First-principles data

r²SCAN predicts that Ca2AuGe2 (space group C2/m) has a volume of the unit cell of 453.1 Å³ and a number of atoms in the cell of 20.
PET-OMAD-S (machine-learned potential) predicts that CsCl-type LaCd (space group Pm-3m) has a volume of the unit cell (2 atoms) of 58.08 Å³ and a volume per atom of 29.04 Å³.